| crystal | symmetry | experimental value | functional | result |
|---|---|---|---|---|
| As2 Au1 Pd7 | #139 | - | r²SCAN | ρ 11.17 g/cm³; signed distance to the hull of all other phases (positive above) 29 meV atom⁻¹; cohesive energy (E_coh) 4.07 eV atom⁻¹; total DOS at the Fermi energy 0.51 per eV per atom |
| Pu2AlSi2 | Immm | - | r²SCAN | ρ 9.21 g/cm³; signed distance to the hull of all other phases (positive above) 43 meV atom⁻¹; cohesive energy (E_coh) 4.44 eV atom⁻¹; total DOS at the Fermi energy 0.77 per eV per atom |
| Ag2 Ge1 Hg1 S4 | #7 | Ag2 Ge1 Hg1 S4 (orthorhombic): density = 5.629 g/cm³ (calculated from X-ray cell) | r²SCAN | ρ 5.53 g/cm³; signed distance to the hull of all other phases (positive above) -9 meV atom⁻¹; cohesive energy (E_coh) 3.04 eV atom⁻¹ |
| Mg1 Mn2 O8 P2 | #2 | - | r2SCAN+U | ρ 3.43 g/cm³; signed distance to the hull of all other phases (positive above) 33 meV atom⁻¹ |